DFT results

With DFT-PBE, we obtain for HfO8Si2Zr (#35) a cell volume of 250.4 Å³, a number of formula units Z of 2 and a volume per atom of 10.43 Å³.
With DFT-r2SCAN, we obtain for VCr2B4 (Immm) a unit cell volume (Z = 2) of 114.4 Å³ and a volume per atom of 8.170 Å³.
Calculations on NbMoZn4 (P63mc) with DFT-r2SCAN yield a cell volume V (12 atoms) of 169.9 Å³.
With SCAN, we obtain for Ag5Pd4 (#12) a volume of the unit cell (18 atoms) of 287.2 Å³ and a volume per atom of 15.95 Å³.
Calculations on BCo2ScSi (#42) with DFT-HSE06 yield a unit cell volume of 229.6 Å³, a number of atoms in the cell of 20 and a volume per atom of 11.48 Å³.
Calculations on CdF4Pb (#123) with DFT (LDA) yield a cell volume V of 85.86 Å³, a number of formula units Z of 1 and a volume per atom of 14.31 Å³.
Calculations on Ac3B3N (#2) with DFT-r2SCAN yield a volume of the unit cell (Z = 4) of 595.0 Å³.
Calculations on sodium indate (#166) with PET-OMat-S (machine-learned potential) yield a conventional cell volume (hexagonal axes) of 154.8 Å³ and a number of formula units Z of 3.
Calculations on Se4SnTi (#5) with rVV10 yield a volume of the conventional unit cell of 1204 Å³, a number of atoms in the cell of 48 and a volume per atom of 25.08 Å³.
With SevenNet-0 (machine-learned potential), we obtain for RuPdNi2Ge4 (Pm) a cell volume V of 119.0 Å³, a number of formula units Z of 1 and a volume per atom of 14.87 Å³.
With r²SCAN+rVV10, we obtain for Bi2HgSr2 (#36) a volume of the unit cell (Z = 4) of 691.2 Å³ and a volume per atom of 34.56 Å³.
With DFT-r2SCAN, we obtain for AlBaCu4 (#65) a unit-cell volume of 211.1 Å³ and a number of atoms in the cell of 12.
With DFT-PBEsol, we obtain for Al5N6Sc (#115) a volume of the conventional unit cell (Z = 1) of 132.8 Å³.
Calculations on BiNaSe2 (#166) with DFT-HSE06 yield a cell volume V (hexagonal axes, Z = 3) of 323.0 Å³.
Calculations on InNi3Sn3 (#8) with SevenNet-0 (machine-learned potential) yield a unit cell volume (Z = 2) of 256.0 Å³.
Calculations on AlB2-type yttrium diboride with r²SCAN+SOC yield a unit cell volume of 36.43 Å³ and a number of atoms in the cell of 3.